* Cs2CdF4 (I4/mmm): HSEsol elastic constant C44 9.77 GPa, Poisson's ratio (Voigt–Reuss–Hill average) 0.327, vL (polycrystal) 3.378 km s⁻¹, vt (polycrystal) 1.713 km s⁻¹, Debye temperature derived from elastic moduli 208.8 K
* CsK2InCl6 (R-3): Hartree-Fock elastic constant C44 5.90 GPa, maximum phonon frequency at Γ (simulation cell) 276.3 cm-1, formation energy referenced to the R-3 phases of K3InCl6 and Cs3InCl6 11.18 meV per atom, Poisson's ratio (Voigt–Reuss–Hill average) 0.300, vL (polycrystal) 3.000 km s⁻¹, vt (polycrystal) 1.602 km s⁻¹
* ordered In0.4Ga0.6As0.8Sb0.2 (I-4m2, #119): PET-MAD-S 1.6 (machine-learned potential) elastic constant C44 38.07 GPa, Poisson's ratio (Voigt–Reuss–Hill average) 0.271, estimated Vickers hardness (empirical correlation) 4.614 GPa, vL (polycrystal) 4.218 km s⁻¹, vt (polycrystal) 2.365 km s⁻¹, Debye temperature derived from elastic moduli 264.0 K
* Ag2Ni5 (I4/mmm, #139): EAM (force field) elastic constant C44 66.28 GPa, Poisson's ratio (Voigt–Reuss–Hill average) 0.343, vL (polycrystal) 4.214 km s⁻¹, vt (polycrystal) 2.061 km s⁻¹, Debye temperature derived from elastic moduli 293.8 K
* ordered Cs0.5Rb0.5CaAs0.5Sb0.5 (P4mm, #99): PET-OMAD-S (machine-learned potential) elastic constant C44 7.25 GPa, Poisson's ratio (Voigt–Reuss–Hill average) 0.267, vL (polycrystal) 3.023 km s⁻¹, vt (polycrystal) 1.705 km s⁻¹, Debye temperature derived from elastic moduli 168.3 K
* TiRuAl2 (F-43m, #216): DFT (r2SCAN) elastic constant C44 125.4 GPa, Poisson's ratio (Voigt–Reuss–Hill average) 0.340
* NbSiC2 (P3m1, #156): SevenNet-l3i5 (machine-learned potential) elastic constant C44 38.52 GPa, Poisson's ratio (Voigt–Reuss–Hill average) 0.349, vL (polycrystal) 7.394 km s⁻¹, vt (polycrystal) 3.561 km s⁻¹, Debye temperature derived from elastic moduli 514.3 K
* IrPd3Zn4 (P4/mmm, #123): MACE-MPA-0 (machine-learned potential) elastic constant C44 84.81 GPa, Poisson's ratio (Voigt–Reuss–Hill average) 0.366, vL (polycrystal) 4.215 km s⁻¹, vt (polycrystal) 1.938 km s⁻¹, Debye temperature derived from elastic moduli 267.9 K
* KLuTe2 (R-3m, #166): MACE-MPA-0 (machine-learned potential) elastic constant C44 16.28 GPa, Poisson's ratio (Voigt–Reuss–Hill average) 0.254, vL (polycrystal) 2.991 km s⁻¹, vt (polycrystal) 1.717 km s⁻¹, Debye temperature derived from elastic moduli 173.7 K
* V2CrIr9 (P4/mmm, #123): SevenNet-0 (machine-learned potential) elastic constant C44 115.1 GPa, Poisson's ratio (Voigt–Reuss–Hill average) 0.372, vL (polycrystal) 4.752 km s⁻¹, vt (polycrystal) 2.147 km s⁻¹, Debye temperature derived from elastic moduli 298.3 K
* Ba2AgAuAs2 (P-6m2, #187): PET-OMat-S (machine-learned potential) elastic constant C44 23.59 GPa, Poisson's ratio (Voigt–Reuss–Hill average) 0.257, vL (polycrystal) 3.485 km s⁻¹, vt (polycrystal) 1.992 km s⁻¹, Debye temperature derived from elastic moduli 215.9 K
* Sc3Sn (Pm-3m): DFT-LDA elastic constant C44 46.93 GPa, Poisson's ratio (Voigt–Reuss–Hill average) 0.294, vL (polycrystal) 4.988 km s⁻¹, vt (polycrystal) 2.695 km s⁻¹, Debye temperature derived from elastic moduli 324.5 K
* TlMgYCl6 (P312, #149): PET-OMat-S (machine-learned potential) elastic constant C44 6.49 GPa, Poisson's ratio (Voigt–Reuss–Hill average) 0.313, vL (polycrystal) 2.916 km s⁻¹, vt (polycrystal) 1.520 km s⁻¹, Debye temperature derived from elastic moduli 160.4 K
* Ga3VO7 (R3m): PET-MAD-S 1.6 (machine-learned potential) elastic constant C44 62.34 GPa, Poisson's ratio (Voigt–Reuss–Hill average) 0.330, vL (polycrystal) 6.853 km s⁻¹, vt (polycrystal) 3.450 km s⁻¹, Debye temperature derived from elastic moduli 504.9 K
* TaVPt2Al2 (P-4m2, #115): vdW-DF3-opt2 elastic constant C44 82.02 GPa, Poisson's ratio (Voigt–Reuss–Hill average) 0.320, vL (polycrystal) 4.971 km s⁻¹, vt (polycrystal) 2.556 km s⁻¹, Debye temperature derived from elastic moduli 327.9 K
* ordered Mg0.5Cd0.5SiSb2 (I-4, #82): PET-OMat-S (machine-learned potential) elastic constant C44 26.61 GPa, maximum phonon frequency at Γ (simulation cell) 321.8 cm-1, Poisson's ratio (Voigt–Reuss–Hill average) 0.308, vL (polycrystal) 3.841 km s⁻¹, vt (polycrystal) 2.022 km s⁻¹, Debye temperature derived from elastic moduli 214.0 K